Computed values

## CrV2WN4 (P-6m2), +3% uniaxial strain along [0001], other dimensions held
PBEsol+DMFT results
electronic specific-heat coefficient γ: 19.040 mJ/(mol K²)

## monoclinic Cu₂HgGeTeSe₃ (Cm)
r2SCAN+rVV10 results
heat capacity at constant volume (50 K): 83.2 J/(mol K)
heat capacity at constant volume (100 K): 144.0 J/(mol K)
heat capacity at constant volume (200 K): 181.6 J/(mol K)
heat capacity at constant volume (298 K): 191.2 J/(mol K)
heat capacity at constant volume (600 K): 197.6 J/(mol K)
heat capacity at constant volume (1000 K): 198.4 J/(mol K)

## orthorhombic Ti₂Ta₃B₆ (Amm2), double counting: fixed, bands: pbesol, kelvin: 600
PBEsol+DMFT at 600 K with a fixed double counting results
DMFT magnetic-ion character of the band-edge states (lesser of the two edge values, 0 if there is no gap or a broad band defines it): 0.00 %
electronic heat capacity coefficient by DMFT: 5.20 mJ/(mol K²)

## orthorhombic Ca₄IrGa₃ (Pmm2)
r²SCAN results
convex hull distance ΔE_hull: 37 meV/atom
cohesive energy per atom: 3.53 eV per atom
electronic density of states at the Fermi level N(E_F): 0.55 per eV per atom
unrenormalised electronic heat capacity coefficient: 10.40 mJ/(mol K²)
volumetric mass density: 4.63 g/cm^3
ΔH_f (incl. SOC): -0.524 eV per atom

## a-GeAsTe (atomic ratio Ge:As:Te = 24:32:44)
r2SCAN+rVV10 results
remark: a learned potential made the glass
phonon contribution to the entropy at 300 K: 5.26 k_B per atom
ZPE: 23.3 meV/atom

## rhombohedral Sr₂Pd₆BAs (R3̄m)
r²SCAN results
convex hull distance ΔE_hull: 32 meV/atom
cohesive energy per atom: 4.38 eV per atom
electronic density of states at the Fermi level N(E_F): 0.48 per eV per atom
unrenormalised electronic heat capacity coefficient: 11.3 mJ/(mol K²)
volumetric mass density: 8.06 g/cm^3

## chalcopyrite CdGeP2 (I-42d)
r²SCAN results
heat capacity at constant volume (50 K): 26.0 J/(mol K)
heat capacity at constant volume (100 K): 50.0 J/(mol K)
heat capacity at constant volume (200 K): 78.4 J/(mol K)
heat capacity at constant volume (298 K): 88.8 J/(mol K)
heat capacity at constant volume (600 K): 96.8 J/(mol K)
heat capacity at constant volume (1000 K): 98.8 J/(mol K)

## hexagonal BaRh₂Sn (P6₃/mmc)
r²SCAN results
cohesive energy per atom: 4.53 eV per atom
electronic density of states at the Fermi level N(E_F): 0.64 per eV per atom
unrenormalised electronic heat capacity coefficient: 6.08 mJ/(mol K²)
volumetric mass density: 7.57 g/cm^3
ΔH_f (incl. SOC): -0.489 eV per atom